First-principles data

The point defect v_Ge^0 (site 2 of 2) in Ge3O8Ti (P2/m) (48-atom cell) was studied in PBEsol (remark: doubtful: the moment doesn't fit the electron count, so bands are partly filled on this k-mesh), where its calculated widest gap near the Fermi level equals 1.149 eV and its calculated gap between filled and empty levels equals 0.000 eV.